PET-OMat-S (machine-learned potential) gives potassium barium sulfide (K₂BaS₂) (I4/mmm) a unit-cell volume (Z = 2) of 308.1 Å³. hybrid DFT (HSE06) gives BaCoTaO5 (C2/c) a unit-cell volume of 462.0 Å³ and a number of atoms in the cell of 32. PBE+D3 predicts that dilithium disulfide (P-62m) has a unit-cell volume (12 atoms) of 193.8 Å³. DFT (PBEsol) gives the Pt-Cu-Ag-Ga compound Pt₄CuAgGa₂ (Cmmm) a unit-cell volume of 230.6 Å³ and a number of atoms in the cell of 16. SevenNet-l3i5 (machine-learned potential) gives CrCsAs₂S₇ (C2) (remark: not the ground state) a unit-cell volume of 654.9 Å³ and a number of formula units Z of 2. PET-OMAD-S (machine-learned potential) predicts that cobalt nickel silicide (CoNiSi₂) (Pmc2₁) has a unit-cell volume of 92.65 Å³ and a number of atoms in the cell of 8. DFT (r2SCAN) predicts that ReWLaBaN₆ (R3) has a unit-cell volume (hexagonal axes) of 407.4 Å³, a number of atoms in the cell of 30 and a volume per atom of 13.58 Å³. DFT (r2SCAN) gives strontium nickelate (Pnma) a unit-cell volume of 240.8 Å³ and a number of atoms in the cell of 20. DFT (r2SCAN) predicts that KLiN₆ (I4/mcm) has a unit-cell volume of 488.6 Å³ and a number of formula units Z of 4. DFT (PBEsol) gives the Zr-W-Ti compound Zr₂WTi₃ (R-3m) a unit-cell volume (hexagonal axes, 18 atoms) of 329.1 Å³. MS-PBEl gives lutetium gold gallium sulfide (LuAu₂GaS₄) (I-4) a unit-cell volume of 370.6 Å³, a number of atoms in the cell of 16 and a volume per atom of 23.16 Å³. PET-OMat-S (machine-learned potential) predicts that Nb3NiMo4 (P4/mmm) has a unit-cell volume (8 atoms) of 128.6 Å³ and a volume per atom of 16.08 Å³. r2SCAN+rVV10 predicts that potassium gallium arsenide (K₂GaAs₂) (Pnma) has a unit-cell volume (40 atoms) of 1177 Å³. optB88-vdW predicts that lithium niobium sulfide (Li₃NbS₄) (P-43m) has a unit-cell volume (8 atoms) of 215.0 Å³. r2SCAN+U predicts that CrMnSbO₆ (P4₂nm) has a unit-cell volume of 184.9 Å³ and a number of formula units Z of 2. DFT (PBE) gives Mg4Zn4Te5Se3 (Pm) a unit-cell volume of 470.2 Å³ and a number of formula units Z of 1.